Crystal & Space group & Functional & Result \\
\hline
rhombohedral In3GaSe6 & R3 & GGA-PBEsol & unit-cell volume (hexagonal axes) 730.5 Å³; number of formula units Z 3 \\
orthorhombic Mg8RuAu2 & Immm & r²SCAN & unit-cell volume 410.7 Å³; number of atoms in the cell 22 \\
CrC & P63/mmc & r²SCAN & unit-cell volume (4 atoms) 33.32 Å³ \\
BaPd2Sb2 & I4/mmm & r²SCAN & unit-cell volume 250.0 Å³; number of formula units Z 2; volume per atom 25.00 Å³ \\